r2SCAN linear response, mean field gives Sr₂Fe₂O₅ [Cmmm] a mean-field Néel temperature T_N from linear-response theory of 1189 K.